Computed values

When KIrS2 (R-3m) is calculated with r²SCAN+rVV10, the conventional cell volume (hexagonal axes, Z = 3) is 235.8 Å³ and the volume per atom is 19.65 Å³. We ran r²SCAN on SrCdGeS$_{4}$ (Ama2) and found that its conventional cell volume is 695.2 Å³ and its number of formula units Z is 4. When CsCl-type PdAl is calculated with PET-OMATPES (a learned potential that was trained on r²SCAN), at its own relaxed structure and not DFT's, the conventional cell volume is 28.42 Å³ and the number of formula units Z is 1. We ran PET-OMat-S (machine-learned potential) on Na$_{2}$LaYTe$_{4}$ (P2/m) and found that its unit cell volume is 269.6 Å³ and its number of atoms in the cell is 8. When Hf$_{2}$CoNi (Fm$\bar{3}$m) is calculated with r²SCAN, the conventional cell volume (Z = 4) is 253.4 Å³. We ran PBEsol on Cd$_{3}$InAlO$_{6}$ (R3m) and found that its cell volume V (hexagonal axes, 33 atoms) is 452.3 Å³. When Ca$_{2}$Ni$_{4}$PdAs$_{3}$ (P$\bar{4}$m2) is calculated with r²SCAN, the unit cell volume (Z = 1) is 160.7 Å³. We ran r²SCAN+rVV10 on HfSn$_{2}$WSe$_{8}$ (P3m1) and found that its unit-cell volume (Z = 1) is 296.1 Å³. When Na2Li2OSe (R3m) is calculated with SevenNet-0 (machine-learned potential), the cell volume (hexagonal axes) is 309.8 Å³ and the number of atoms in the cell is 18. When Nb2CN (Imm2) is calculated with MACE-MPA-0 (machine-learned potential), the unit cell volume is 90.76 Å³, the number of atoms in the cell is 8 and the volume per atom is 11.34 Å³. We ran PBEsol on ordered Sn$_{0.5}$Si$_{0.5}$C (P6$_{3}$mc) and found that its conventional cell volume (8 atoms) is 104.3 Å³. When Ca$_{6}$Ir$_{6}$Al$_{2}$Ga (Immm) is calculated with PBEsol, the cell volume V is 599.3 Å³, the number of formula units Z is 2 and the volume per atom is 19.98 Å³. When NaFeS$_{3}$ (R$\bar{3}$) is calculated with PBEsol, the conventional cell volume (hexagonal axes) is 557.1 Å³, the number of atoms in the cell is 30 and the volume per atom is 18.57 Å³. We ran EAM (force field) on hcp titanium and found that its unit cell volume is 35.73 Å³ and its number of atoms in the cell is 2. When ordered Mg$_{0.75}$Zn$_{0.25}$Te (I$\bar{4}$2m) is calculated with r²SCAN, the unit cell volume is 519.2 Å³ and the number of atoms in the cell is 16. We ran PBEsol on TaWMo$_{2}$Si$_{8}$ (I$\bar{4}$m2) and found that its cell volume V (24 atoms) is 326.7 Å³. We ran r²SCAN on Co$_{2}$Pt (C2/m) and found that its cell volume is 150.7 Å³ and its number of formula units Z is 4. When Ga$_{5}$AlSb$_{6}$ (Pmm2) is calculated with r²SCAN, the volume of the unit cell (Z = 1) is 347.3 Å³. When Hf$_{2}$WMo$_{3}$N$_{6}$ (P3m1) is calculated with r²SCAN, the unit-cell volume is 127.0 Å³ and the number of formula units Z is 1. We ran r²SCAN on LaMgNi$_{4}$B$_{4}$ (C2) and found that its unit-cell volume (20 atoms) is 242.2 Å³. When antiperovskite Fe$_{3}$GaN is calculated with r²SCAN, the cell volume V is 54.56 Å³ and the number of atoms in the cell is 5. We ran HSE06 on Co2Ag2Ru3 (Cm) (remark: doubtful: it relaxed to a cell whose proportions differ from the given one's by over 8%) and found that its unit cell volume (14 atoms) is 205.0 Å³. When rock-salt ScS (Fm-3m) is calculated with PBEsol, the volume of the unit cell is 136.4 Å³ and the number of atoms in the cell is 8. When Sc$_{2}$CuIn (P4/mmm) is calculated with BLYP, the cell volume (Z = 1) is 82.31 Å³.